Calculated properties

formula; symmetry; theory; result
Ca2TiRuO6; I4/m, tetragonal; MACE-MPA-0 (machine-learned potential); "unit-cell volume (Z = 2) 234.0 Å³; volume per atom 11.70 Å³"
Ge3Si; P63mc; GFN1-xTB (tight binding); "unit cell volume 189.7 Å³; number of formula units Z 2; volume per atom 23.71 Å³"